## kawazulite (Bi2Te2Se), +3.6% shear, axes [11-20] and [1-100]
GFN1-xTB (tight binding) results
lowest optical phonon frequency at Γ (imaginary shown as negative): 41.03 1/cm

## Sc5Sb4Se in Immm
PBEsol results
lowest optical phonon frequency at Γ (imaginary shown as negative): 52.10 1/cm

## MoPt2Cu in P4/mmm, No. 123
PET-OMat-S (machine-learned potential) results
lowest optical phonon frequency at Γ (imaginary shown as negative): 91.79 1/cm

## CaHgCl2 in R-3m, +2.25% shear strain between [0001] and [11-20]
r2SCAN results
lowest optical phonon frequency at Γ (imaginary shown as negative): 15.26 1/cm
⟨ε∞⟩: 3.106
zero-frequency electronic refractive index (directional average): 1.762

## Cd3Be3SSe5 in Cm, No. 8
MACE-MPA-0 (machine-learned potential) results
lowest optical phonon frequency at Γ (imaginary shown as negative): 34.31 1/cm

## In3Al2AsSb4 in C2, No. 5
MACE-MPA-0+D3(BJ) (machine-learned potential) results
lowest optical phonon frequency at Γ (imaginary shown as negative): 55.65 1/cm

## CoPdNi2 in R3m, No. 160
PBEsol results
lowest optical phonon frequency at Γ (imaginary shown as negative): 81.05 1/cm

## Ga3Al2As4Sb in Cm, No. 8
PBEsol results
lowest optical phonon frequency at Γ (imaginary shown as negative): 55.59 1/cm

## AgCuZnGeTe4 in I-4, No. 82
PBEsol results
lowest optical phonon frequency at Γ (imaginary shown as negative): 40.37 1/cm
directionally averaged lattice thermal conductivity κL at 300 K: 3.844 W/(m K)
κL perpendicular to c at 300 K: 4.032 W/(m K)
lattice thermal conductivity κL along c at 300 K: 3.467 W/(m K)
average lattice thermal conductivity of the isotopically pure crystal at 300 K: 3.894 W/(m K)

## InAlGa2O6 in Cm, No. 8
r2SCAN results
lowest optical phonon frequency at Γ (imaginary shown as negative): 103.9 1/cm

## YbHg2P2 in P-3m1, No. 164
PBEsol results
lowest optical phonon frequency at Γ (imaginary shown as negative): 49.67 1/cm

## Sr2NiAuP2 in P-6m2, No. 187
PBEsol results
lowest optical phonon frequency at Γ (imaginary shown as negative): 69.67 1/cm